Calculated properties

Compound & Symmetry & Method & Result \\
\hline
strontium copper nitride Sr$_6$Cu$_3$N$_5$ & P4$_2$mc & r²SCAN & volume of the unit cell 545.4 Å³; number of formula units Z 2 \\
M'-yttrium tantalate & - & SevenNet-0+D3(BJ) (machine-learned potential) & cell volume (12 atoms) 148.9 Å³ \\
CaPd2Zn2 & I4/mmm & AM05 & unit cell volume 183.5 Å³; number of atoms in the cell 10 \\
strontium sulfide & P6$_3$/mmc & GGA-PBEsol & unit cell volume 106.7 Å³; number of formula units Z 2 \\